First-principles data

With DFT-PBE, we obtain for LuAlO3 (Cm) a unit cell volume of 245.0 Å³ and a number of formula units Z of 4.

Calculations on NaZnAs (P4/nmm) with PET-OMat-S (machine-learned potential) yield a cell volume V of 125.7 Å³ and a number of atoms in the cell of 6.

Calculations on monoclinic Be<sub>2</sub>Si<sub>2</sub>As<sub>3</sub>P (C2) with DFT-PBEsol yield a cell volume V of 290.2 Å³ and a number of formula units Z of 2.

Calculations on Ta4Co3 (P6/mmm) with r2SCAN+rVV10 yield a unit cell volume of 101.1 Å³ and a number of formula units Z of 1.

With DFT-PBEsol, we obtain for orthorhombic Pt<sub>2</sub>Ge<sub>3</sub> (Pnma) a unit cell volume of 346.4 Å³ and a number of formula units Z of 4.

With DFT-PBE, we obtain for ReFe3B2 (P6/mmm) a unit cell volume of 57.72 Å³ and a number of atoms in the cell of 6.

With HISS, we obtain for LiRuAs2O6 (R3) (remark: not the ground state; doubtful) a cell volume V (hexagonal axes) of 399.4 Å³ and a number of atoms in the cell of 30.

With DFT-r2SCAN, we obtain for tetragonal CdPd<sub>5</sub>Sb (P4/mmm) a unit cell volume of 121.0 Å³ and a number of formula units Z of 1.

Calculations on face-centered cubic gold with DFT-r2SCAN yield a unit cell volume (4 atoms) of 70.09 Å³.

With DFT-r2SCAN, we obtain for tetragonal Mg<sub>4</sub>BaGe<sub>3</sub> (P4/mmm) a cell volume of 187.4 Å³, a number of atoms in the cell of 8 and a volume per atom of 23.43 Å³.

Calculations on KSbS2 (Cc) with r2SCAN+rVV10 yield a cell volume V of 445.3 Å³, a number of atoms in the cell of 16 and a volume per atom of 27.83 Å³.

With DFT-PBEsol, we obtain for monoclinic In<sub>2</sub>ScYN<sub>4</sub> (P2/m) a unit cell volume (8 atoms) of 100.6 Å³.

Calculations on monoclinic Mn<sub>2</sub>Pb<sub>2</sub>S<sub>3</sub>Te (Pm) with HISS (remark: not the ground state) yield a volume of the unit cell of 231.2 Å³ and a number of atoms in the cell of 8.

With SevenNet-0 (machine-learned potential), we obtain for hexagonal Al<sub>3</sub>NiCoIrZr<sub>3</sub> (P-62m) a cell volume V of 300.4 Å³ and a number of atoms in the cell of 18.

With PET-MAD-S 1.6 (machine-learned potential), we obtain for Cs2Li2Cd2Se3S (C2) a cell volume (20 atoms) of 561.8 Å³ and a volume per atom of 28.09 Å³.

Calculations on Cr2FeGa (Immm) with SevenNet-0 (machine-learned potential) yield a unit-cell volume of 93.78 Å³, a number of formula units Z of 2 and a volume per atom of 11.72 Å³.

Calculations on orthorhombic Ir<sub>6</sub>Hf<sub>3</sub>InMg<sub>2</sub> (Immm) with PET-OMat-S (machine-learned potential) yield a unit-cell volume of 398.7 Å³ and a number of formula units Z of 2.

Calculations on orthorhombic lanthanum trifluoride (LaF<sub>3</sub>) (Pnma) with DFT-PBE yield a unit cell volume of 234.2 Å³, a number of atoms in the cell of 16 and a volume per atom of 14.64 Å³.

Calculations on Ge3Si2 (I41/amd) with DFT-PBEsol yield a unit cell volume of 431.7 Å³ and a number of atoms in the cell of 20.

Calculations on cubic RhV<sub>7</sub> (Im-3m) with DFT (LDA) yield a volume of the unit cell of 202.3 Å³ and a number of formula units Z of 2.

With PET-OMat-S+D3(BJ) (machine-learned potential), we obtain for triclinic C<sub>20</sub>H<sub>13</sub>Br<sub>2</sub>N (P-1) a unit cell volume (72 atoms) of 839.1 Å³.

With DFT-PBE, we obtain for CrGaB (Cmcm) a unit cell volume of 125.8 Å³ and a number of atoms in the cell of 12.

Calculations on cubic Cd<sub>3</sub>Nb (Pm-3m) with PET-OMat-S (machine-learned potential) yield a unit cell volume of 80.37 Å³ and a number of atoms in the cell of 4.

Calculations on tetragonal TlGaOs (I4mm) with PET-OMat-S (machine-learned potential) yield a unit cell volume of 110.7 Å³ and a number of atoms in the cell of 6.